Calculated properties

Crystal; Symmetry; Theory; Result
Ag2PdF5; Immm, no. 71; r²SCAN; "electron density of states mass 13 m_e; effective density of conduction states at 300 K 1.2e+21 per cm³; distance to the next conduction band of its spin 0.30 eV; hole mass 0.50 m_e; hole density of states mass 4.7 m_e; effective density of valence states at 300 K 2.5e+20 per cm³"
Na3CeBr6; C2; r2SCAN+U; "electron density of states mass 35 m_e; effective density of conduction states at 300 K 5.1e+21 per cm³; distance to the next conduction band of its spin 0.00 eV; distance to the conduction bottom of the other spin 0.85 eV; hole density of states mass 24 m_e; effective density of valence states at 300 K 2.9e+21 per cm³"
iodine(I) chloride (ICl); P21/c, no. 14; r2SCAN+rVV10; "electron density of states mass 3.6 m_e; effective density of conduction states at 300 K 1.7e+20 per cm³; distance to the next conduction band 0.00 eV; hole mass 3.1 m_e; hole density of states mass 4.8 m_e; effective density of valence states at 300 K 2.7e+20 per cm³"
BiIn2TaO8; Cmmm, no. 65; r²SCAN; "electron density of states mass 0.33 m_e; effective density of conduction states at 300 K 4.7e+18 per cm³; distance to the next conduction band 3.16 eV; hole mass 2.0 m_e; hole density of states mass 1.9 m_e; effective density of valence states at 300 K 6.8e+19 per cm³"
La3VO5(OH)3; P21/m, no. 11; r2SCAN+U; "electron density of states mass 3.6 m_e; effective density of conduction states at 300 K 1.7e+20 per cm³; distance to the next conduction band of its spin 0.00 eV; distance to the conduction bottom of the other spin 0.62 eV; hole mass 31 m_e; hole density of states mass 17 m_e"
AcAlH6; R-3m, no. 166; r²SCAN; "electron density of states mass 0.39 m_e; effective density of conduction states at 300 K 6.1e+18 per cm³; distance to the next conduction band 1.44 eV; hole mass 0.84 m_e; hole density of states mass 2.1 m_e; effective density of valence states at 300 K 7.7e+19 per cm³"
Rb2Hg2TeO6; C2/m, no. 12; r²SCAN; "electron density of states mass 0.40 m_e; effective density of conduction states at 300 K 6.2e+18 per cm³; distance to the next conduction band 3.22 eV; hole mass 3.4 m_e; hole density of states mass 6.1 m_e; effective density of valence states at 300 K 3.7e+20 per cm³"
CuC2N8·H2O; C2/c, no. 15; r²SCAN; "electron density of states mass 15 m_e; effective density of conduction states at 300 K 1.5e+21 per cm³; distance to the next conduction band of its spin 2.22 eV; hole mass 7.7 m_e; hole density of states mass 8.5 m_e; effective density of valence states at 300 K 6.3e+20 per cm³"